Crystal; Symmetry; Theory; Absorption cross section per unit volume of a small sphere in water from 400 to 700 nm [μm²/μm³]; Absorption cross section per unit volume of a small sphere in water from 700 to 1350 nm [μm²/μm³]
YMo2Ge2C; P4/mmm, no. 123; DFT-r2SCAN; 13; 5.0